At the r2SCAN level, Ta8Nb (I4/mmm, no. 139) shows a principal EFG component Vzz at the Nb site of 1.07 ×10²¹ V/m², an EFG asymmetry (Nb) of 0.00, a Nb quadrupolar coupling magnitude of 8.25 MHz and a highest nuclear quadrupole resonance frequency of niobium of 1.38 MHz. At the LDA level, stannite copper zinc germanium selenide shows a lowest optical-branch frequency at the BZ center (negative for an imaginary mode) of 60.74 cm-1. According to r2SCAN with HSE06 band edges, Pt2Ge on top of ZnO(0001) (remark: this method failed its lab check) has an electron barrier height of 0.53 eV and a hole barrier height of 1.97 eV. At the r2SCAN+U level, a neutral Mg vacancy defect in SrMgNiF6 (P-31c, no. 163) (Mg-rich growth conditions) shows a change in total magnetic moment of -2 Bohr magnetons. According to r2SCAN, Zr3TiSb4 (R3, no. 146) has a bulk modulus B0 of 109 GPa. At the r2SCAN level, a (103)-oriented surface of Zr6RuOs2 (I4/mcm, no. 140) shows a surface energy γ of 1.97 J m⁻². According to r2SCAN+rVV10, Tl2HgPaI6 (R3, no. 146) has an energy separation to the next valence band of the same spin of 1.04 eV and an energy spacing ΔE between the α- and β-spin valence-band tops of 1.04 eV. At the LDA level, Mn2Ir2Co2GaSi (P-4m2) shows a net magnetic moment μ of 1.13 μB/atom. At the r2SCAN+rVV10 and r2SCAN level, SeS2 (selenium disulfide) (C2, no. 5) shows an elastic stiffness C46 of 3.4 GPa. At the HSE06+D3 level, a 2D sheet of Te2Se (bilayer, parallel stacking, Te over Te) shows a lattice parameter a of 4.040 Å and a mean nearest-neighbour (NN) spacing of 2.865 Å. According to r2SCAN, Sr2MnCrO6 (P4/mmm, no. 123) has a Curie point of 387 K, a magnetic ordering temperature in the mean-field approximation of 551 K, a Curie-Weiss temperature θCW of -419 K and a magnon energy bandwidth of 254 meV. At the r2SCAN level, Zr2Al (I4/mcm, no. 140) shows a density of 5.51 g cm⁻³, an energy relative to the most stable decomposition products of 47 meV per atom, an E_coh per atom of 5.35 eV atom⁻¹ and a density of states at the Fermi level of 0.94 per eV per atom. Measurements on Zr2Al (phase not stated) find a density of 5.654 g/cm³ (X-ray density). According to r2SCAN, Hf3TaNi2 (Fmm2) has a shortest Ni–Ni distance of 2.55 Å, a nearest-neighbour Hf–Ni distance of 2.67 Å and a nearest-neighbour Ta–Ni distance of 2.70 Å. At the r2SCAN level, Sm3Ga5O12 (samarium gallium garnet) (Ia-3d, no. 230) (remark: 4f levels left out) shows a formation energy relative to the convex hull of 0.0 meV per atom and a density of 6.86 g cm⁻³. When it is measured, the density is 6.857 g/cm³ (garnet, cubic, 293 K, X-ray). According to HSE06, a (10-1)-oriented surface of BiScSe3 (P21/m, no. 11) (top layer Se, then Se and Sc, from the bulk band edges) has an E_vac − E_CBM of 4.27 eV. According to r2SCAN+SOC, C14H17ClN2O3 (P-1, no. 2) has an electronic band gap at the r2SCAN+SOC level of 2.12 eV. At the r2SCAN+rVV10 level, tetragonal Zr3Si(100) on orthorhombic Sb2S3(100) shows a shortest distance across the interface of 2.46 Å and a dipole potential step across the interface of -1.18 eV. At the r2SCAN+rVV10 shifted to the HSE06 gap level, NbSeS (P63mc, no. 186) shows a calculated optical absorption onset relative to Eg of 0.04 eV, a photon energy at which the direct absorption coefficient reaches 10 μm⁻¹ of 0.68 eV, an absorption coefficient at 589 nm from direct transitions of 14 per μm and a η_max of an ideal 0.5 μm thick solar cell (direct transitions only) of 18.6 %. According to r2SCAN, Mg2NiIrGe2 (Ibam, no. 72) has a Ni quadrupolar coupling magnitude of 5.49 MHz, a highest nuclear quadrupole resonance frequency of nickel of 3.07 MHz, a principal EFG component Vzz at the Ge site of -4.75 ×10²¹ V/m², an EFG asymmetry (Ge) of 0.20, a Ge quadrupolar coupling magnitude of 22.5 MHz and a highest nuclear quadrupole resonance frequency of germanium of 3.74 MHz. According to r2SCAN, Hf5Ti2In5 (C2/m, no. 12) has a net magnetic moment μ of 0.00 μB/atom. At the r2SCAN+SOC level, W2MoS6 (P3m1, no. 156) (remark: The undoped crystal's own electrons and holes change the coefficient by 10 μV/K or more up to 10¹⁸ per cm³ at 900 K, and the second set's often at heavier doping and lower temperature too. Those values hang on the gap, and on giving electrons and holes the same relaxation time. r2SCAN usually makes a gap too narrow. HSE06 gives these bands a gap of 1.35 eV) shows an electrical conductivity per relaxation time σ/τ of the undoped material at 600 K of 0.00035 ×10¹⁸ per Ω m s and an electrical conductivity per relaxation time σ/τ of the undoped material at 900 K of 0.015 ×10¹⁸ per Ω m s. According to r2SCAN, ScTi2In (Cmcm, no. 63) has a saturation magnetization of 0.54 T and an electron spin polarisation at εF of 31 %. At the r2SCAN level, a (110)-oriented surface of PdGe32Si31 (P-43m, no. 215) shows a surface energy γ of 1.35 J m⁻². At the r2SCAN level, Ba4ZrN4 (P-1) shows a bulk/shear modulus ratio of 2.81, a longitudinal sound velocity of 3.83 km/s, a speed of sound (transverse waves) of 1.88 km/s, an average sound speed v_avg of 2.11 km/s, a ΘD of 223 K and a theoretical minimum κL of 0.53 W/mK.